Simulation summary

Task: estimate the DFT-HSE06 result for a vacant O site (Va_O) in orthorhombic Al4CO4 (Cmc2_1) (Wyckoff position 4a (0, 0.2, 0.84)).
Answer: (+2/+1) thermodynamic transition level above the valence band edge 2.00 eV, (+2/+1) thermodynamic transition level below the conduction band edge 3.19 eV, (+1/0) thermodynamic transition level above the valence band edge 2.18 eV, donor ionization energy (+1/0) 3.00 eV, acceptor ionization energy (0/−1) 5.14 eV and (0/−1) thermodynamic transition level below the conduction band edge 0.04 eV

Q: What does DFT-r2SCAN give for tetragonal NbAlSr2O6 (I4/m) (remark: doubtful)?
A: The electron band mass is 0.95 mₑ.

Q: What does DFT-r2SCAN give for tetragonal Pd5YSe (P4/mmm) (uniaxial strain ε = -1.5% along [001]) (remark: doubtful: the k-mesh, or the interpolation on it, may be too coarse)?
A: The near-Fermi-level density of states (DOS, window half-width ≈ 0.2 eV) is 0.451 states/eV per atom.

Task: estimate the DFT-r2SCAN result for orthorhombic Al2HfSc5 (Pbam) (remark: metallic, and in good metals electrons carry most of the heat).
Answer: Pugh's ductility index (B/G) 1.40, longitudinal sound velocity 5.57 km/s, S-wave velocity V_S 3.37 km/s, v_m 3.72 km/s, T_D 398 K and κ_ph,min 0.88 W m⁻¹ K⁻¹

Task: estimate the DFT (LDA) result for BiAsSe (C2/m) (at 0.5 GPa).
Answer: calculated E_g 0.00 eV

Task: estimate the DFT-r2SCAN result for orthorhombic Fe5La2Si4 (Fmmm).
Answer: bulk elastic modulus 102 GPa

Q: What does DFT-r2SCAN give for orthorhombic AgCa2Sr (Cmcm)?
A: The elastic modulus c11 is 28.9 GPa, the elastic modulus c12 is 20.1 GPa, the elastic modulus c13 is 21.1 GPa, the elastic modulus c22 is 26.9 GPa, the elastic modulus c23 is 14.2 GPa and the elastic modulus c33 is 27.1 GPa.

Task: estimate the HISS result for tetragonal Ti2SrC2 (I4/mmm) (lattice parameters set to SrMn2C2 values).
Answer: lowest zone-centre optic mode frequency (negative when imaginary) 100.5 cm⁻¹